DFT results

The F_Se defect in NaDySe2 [No. 166] (Δμ at the growth limit of lowest defect ΔH_f) was studied in r²SCAN+rVV10 with HSE06 band edges, where its formation energy with Fermi level in mid gap equals -0.05 eV.

Within r²SCAN with HSE06 band edges, the Cu_i defect in 2H delafossite copper indium oxide (Δμ at the growth limit of lowest defect ΔH_f) is found to have a formation energy with Fermi level in mid gap of 1.52 eV.

The H_i defect in clinoenstatite (magnesium metasilicate) (Δμ at the growth limit of lowest defect ΔH_f) was studied in r²SCAN with HSE06 band edges, where its formation energy with Fermi level in mid gap equals 1.20 eV.

The Zn_Zr defect in ferroelectric orthorhombic zirconia (Δμ at the growth limit of lowest defect ΔH_f) was studied in r²SCAN with HSE06 band edges (remark: further charges may be stable), where its formation energy with Fermi level in mid gap equals 0.57 eV.

The V_Te defect in Zn2MoO4(TeO3) [No. 4] (Δμ at the growth limit of lowest defect ΔH_f) was studied in r²SCAN with HSE06 band edges (remark: further charges may be stable), where its formation energy with Fermi level in mid gap equals 4.81 eV.

Within r²SCAN with HSE06 band edges, the Se_Zn defect in Zn4SeS3 [No. 160] (Wyckoff site 3a, (x, y, z) = (0, 0, 0.5), atomic chemical potentials minimizing the defect formation energy) (remark: further charges may be stable) is found to have a formation energy with Fermi level in mid gap of 2.28 eV.

Within r²SCAN+rVV10 with HSE06 band edges, the V_S defect in Ba2GeSb4S10 [No. 135] (Wyckoff position 16i (0.02, 0.32, 0.13), at the chemical potential limit that most favours the defect) (remark: further charges may be stable) is found to have a formation energy with Fermi level in mid gap of 0.82 eV.

Within r²SCAN with HSE06 band edges, the F_O defect in silver zinc phosphate [No. 4] (Wyckoff position 2a at (0.33, 0.47, 0.16), chemical potentials set by the host's decomposition phases) is found to have a formation energy with Fermi level in mid gap of 1.44 eV.

Within r²SCAN with HSE06 band edges, Al on Zn's site in ZnAlAsSe [R3m] (in the growth that favours it most) is found to have a formation energy with Fermi level in mid gap of 0.11 eV.

The V_Ag defect in CaAg2SiSe4 [No. 23] (Δμ at the growth limit of lowest defect ΔH_f) was studied in r²SCAN+rVV10 with HSE06 band edges (remark: Its formation energy is below zero at every Fermi level, so either the crystal takes up this defect in bulk, or a competing phase that would limit it isn't listed), where its formation energy with Fermi level in mid gap equals -1.08 eV.

Within r²SCAN+rVV10 with HSE06 band edges, the C_P defect in germanium diphosphide [No. 55] (4h site at (0.05, 0.9, 0.5), under the most favorable growth conditions for the defect) is found to have a formation energy with Fermi level in mid gap of 2.35 eV.

The Se_S defect in Cu2MgSiSe3S [No. 8] (Δμ at the growth limit of lowest defect ΔH_f) was studied in r²SCAN with HSE06 band edges, where its formation energy with Fermi level in mid gap equals -0.04 eV.

La on Ca's site in NaCa2Si3O8(OH) [P-1] (site 2i at 0.36 0.9 0.14, in the growth that favours it most) was studied in r²SCAN with HSE06 band edges (remark: further charges may be stable), where its formation energy with Fermi level in mid gap equals 0.69 eV.

Within r²SCAN with HSE06 band edges, the Sr_i defect in Sr3GeO5 [No. 130] (Δμ at the growth limit of lowest defect ΔH_f) (remark: further charges may be stable) is found to have a formation energy with Fermi level in mid gap of 4.05 eV.

Within r²SCAN+rVV10 with HSE06 band edges, the Te_i defect in zincblende cadmium telluride (Δμ at the growth limit of lowest defect ΔH_f) is found to have a formation energy with Fermi level in mid gap of 1.78 eV.

Within r²SCAN with HSE06 band edges, the Zn_i defect in K2Zn(H2P2O7)2·2H2O [No. 2] (Δμ at the growth limit of lowest defect ΔH_f) (remark: further charges may be stable) is found to have a formation energy with Fermi level in mid gap of 4.19 eV.